Simulation summary

orthorhombic TiLi₅Cl₈ (Cmmm)
functional: r2SCAN+U
conduction-band effective mass along a: 12 m₀

trigonal MnCaNaBr₆ (P312)
functional: r2SCAN+U+rVV10
electric field gradient (EFG) Vzz at sodium nuclei: -0.06 ×10²¹ V/m²
EFG asymmetry (Na): 0.00
abs(CQ) for Na: 0.141 MHz
highest nuclear quadrupole resonance frequency of sodium: 0.070 MHz
electric field gradient (EFG) Vzz at calcium nuclei: 0.82 ×10²¹ V/m²
EFG asymmetry (Ca): 0.00

YOF (Pnma), F on O's site
functional: HSE06
remark: further charges may be stable
(+1/-1) CTL above the VBM: 5.60 eV
(+1/-1) CTL below the CBM: 1.05 eV

rhombohedral ZnMg₅O₆ (R32), biaxial ε∥ = +1%, (0001) plane
functional: M06-SX
calculated bandgap energy: 4.65 eV

orthorhombic Zn₄CuIr (Cmcm)
functional: r²SCAN
electric field gradient (EFG) Vzz at copper nuclei: 5.73 ×10²¹ V/m²
EFG asymmetry (Cu): 0.02
abs(CQ) for Cu: 30.5 MHz
highest nuclear quadrupole resonance frequency of copper: 15.2 MHz

ordered inverse spinel dimagnesium titanate, point defect Al(Ti)
functional: r2SCAN with HSE06 band edges
(+1/0) CTL above the VBM: 0.96 eV
(+1/0) CTL below the CBM: 4.28 eV
(0/-1) CTL above the VBM: 1.20 eV
(0/-1) CTL below the CBM: 4.03 eV

orthorhombic Cu₂BaSi (Pmmn)
functional: r²SCAN
average Bader volume of Ba: 28.8 Å³
average Bader volume of Cu: 16.3 Å³
average Bader volume of Si: 23.1 Å³

tetragonal Pd₉Nb₂Y (I4/mmm)
functional: r²SCAN
magnetization M: 0.00 μ_B/atom

Ba4CaSe5 (R-3m)
functional: r2SCAN+rVV10
average second-order on-site IFC of Ba atoms: 73 N/m
average second-order on-site IFC of Ca atoms: 56 N/m
average second-order on-site IFC of Se atoms: 63 N/m

hexagonal PtMn₆Si (P-6m2)
functional: r²SCAN
mean atomic volume: 14.3 Å^3/atom

tetragonal NiLaPN (P4/nmm)
functional: r²SCAN
Im ε_inter at ħω = 0.5 eV: 9.9
Im ε_inter at ħω = 0.75 eV: 16
Im ε_inter at ħω = 1 eV: 7.6
Im ε_inter at ħω = 1.25 eV: 4.2
Im ε_inter at ħω = 1.5 eV: 7.6
Im ε_inter at ħω = 2 eV: 5.0

tetragonal AuTi₂ZrC (P4/mmm)
functional: r²SCAN
CIE 1976 lightness: 77
a* value: -1
CIELAB b*: 0.00
chroma in the CIE L*a*b* colour space: 1

monoclinic Sn₆AsSe₃S₂ (C2/m)
functional: r2SCAN+rVV10
enthalpy of formation: -0.36 eV/atom

triclinic cupric molybdate (P-1), calculated at 300 K
functional: r²SCAN
phonon thermal conductivity (κph): 5.4 W/(m K)
lattice thermal conductivity without isotope scattering: 5.5 W/(m K)
κ_lat (grain size 100 nm): 4.0 W/(m K)
phonon thermal diffusivity Dph: 2.1 mm²/s
volumetric heat capacity at constant volume: 2.56 MJ/(m³ K)
anharmonic linewidth/frequency (heat-capacity-weighted, %): 2.1

calcite-type VBO3 (R-3c), (01-18) surface, ending in O over VBO, from the bulk band edges
functional: HSE06
VBM depth below vacuum: 6.65 eV

monoclinic NpLiCsBr₅ (C2/c)
functional: r2SCAN+U
enthalpy of formation: -1.92 eV/atom

orthorhombic NpRhTlSe₃ (Cmcm)
functional: r2SCAN+rVV10
mean net atomic charge of Tl from Bader analysis: 0.54 e
mean net atomic charge of Rh from Bader analysis: -0.04 e
mean net atomic charge of Np from Bader analysis: 1.76 e
mean net atomic charge of Se from Bader analysis: -0.75 e

trigonal InAg₂PdCo (P3m1), biaxial ε∥ = +1.6%, (0001) plane
functional: PBEsol+DMFT
largest local d moment surviving at long times in the paramagnet: 1.899 μB
largest unscreened (instantaneous) d-shell local moment: 1.973 μB

tetragonal nickel monosilicide (P4/nmm), same cell size and shape as PdSi
functional: MS1
density of states within about 0.2 eV of the Fermi energy: 0.356 states/eV per atom
average vF: 5.481 10⁵ m/s

monoclinic InNiLa₄ (P2₁/m)
functional: r²SCAN
incompressibility: 32 GPa

triclinic C₂₈H₂₂N₄ (P-1)
functional: r2SCAN+rVV10 shifted to the HSE06 gap
calculated excess of the optical onset over the energy gap: 0.03 eV
absorption threshold for vertical transitions at α = 10 μm⁻¹: 2.76 eV
α_direct at λ = 589 nm: 0.00 per μm
theoretical maximum power conversion efficiency of a 0.5 μm thick solar cell from direct absorption: 8.7 %

monoclinic ZrTeS (C2/m)
functional: r2SCAN+rVV10
elastic modulus c46: -11.1 GPa

orthorhombic Ga₃NiTi₁₂ (Pmmm)
functional: r²SCAN
electric field gradient (EFG) Vzz at nickel nuclei: -0.50 ×10²¹ V/m²
EFG asymmetry (Ni): 0.42
abs(CQ) for Ni: 1.96 MHz
highest nuclear quadrupole resonance frequency of nickel: 1.01 MHz

Ni5CuZn2 (Pbam)
functional: r²SCAN
μ0M: 0.28 T
spin polarization at the Fermi level: -64 %

orthorhombic SnTiO₄ (Cmmm), hole transport
functional: r2SCAN+SOC
thermoelectric power at 600 K and a carrier density of 1e+18 cm⁻³: 654 uV/K
thermoelectric power at 600 K and a carrier density of 1e+19 cm⁻³: 456 uV/K
thermoelectric power at 600 K and a carrier density of 1e+20 cm⁻³: 262 uV/K
thermoelectric power at 600 K and a carrier density of 1e+21 cm⁻³: 102 uV/K

rutile-type ruthenia, dilute point defect Ta(Ru)
functional: r²SCAN
ΔH_sol at saturation: 0.26 eV
ΔV on adding the solute: 4.7 Å³ per solute atom

monoclinic Ni₄V₃As₄ (Pm)
functional: r²SCAN
enthalpy of formation: -0.48 eV/atom

CuAl2-type In₂Ag
functional: r²SCAN
minimum optical phonon frequency ω_min at the Γ point (imaginary modes negative): 45.71 cm-1

CaGa2As2 (R-3m), O on As's site, in the growth that favours it most
functional: r2SCAN with HSE06 band edges
formation energy E_f of the defect with charge 0 for a Fermi level at the top of the valence band: 1.73 eV
formation energy E_f of the defect with charge -1 for a Fermi level at the top of the valence band: 1.74 eV
formation energy E_f of the defect with charge -2 for a Fermi level at the top of the valence band: 1.76 eV
formation energy E_f of the defect with charge -3 for a Fermi level at the top of the valence band: 1.81 eV

Pd2Cu2Ag7 (C2/m)
functional: r²SCAN
CIE 1976 lightness: 81
a* value: 1
CIELAB b*: 5
chroma in the CIE L*a*b* colour space: 5

PoSe2 (P-3m1), temperature: 300
functional: r2SCAN+rVV10
LTC in the direction of easiest heat flow at 300 K from the phonon Boltzmann equation at the r2SCAN level: 6.29 W/(m K)
lattice contribution to the thermal conductivity at 300 K (directional average, single isotope per element, r2SCAN + BTE): 4.75 W/(m K)
four-phonon scattering fraction for heat-carrying modes at 300 K from the Boltzmann transport equation with r2SCAN: 8.8 %
Λ at κ_cum/κL = 0.5 (r2SCAN phonon BTE, 300 K): 36.6 nm
κL along a at 300 K (BTE, r2SCAN): 6.29 W/(m K)
r2SCAN lattice thermal conductivity κL in the b direction at 300 K from the phonon Boltzmann equation: 6.29 W/(m K)

rhombohedral Sn₂KRbBr₆ (R3)
functional: r2SCAN+rVV10
electric field gradient (EFG) Vzz at rubidium nuclei: 2.58 ×10²¹ V/m²
EFG asymmetry (Rb): 0.00
abs(CQ) for Rb: 8.33 MHz
highest nuclear quadrupole resonance frequency of rubidium: 4.17 MHz
electric field gradient (EFG) Vzz at potassium nuclei: 0.95 ×10²¹ V/m²
EFG asymmetry (K): 0.00